Computed values

When BaZn (space group Pm-3m) is calculated with DFT (r2SCAN), the spread of the superconducting gap over the Fermi surface in r2SCAN is 31 %, the coherence length without defects in r2SCAN is 504 nm, the London penetration depth without defects in r2SCAN is 50 nm, the product of λ and the phonons' mean square energy in r2SCAN is 43 meV² and the logarithmic mean energy of the phonons that couple in r2SCAN is 7.9 meV.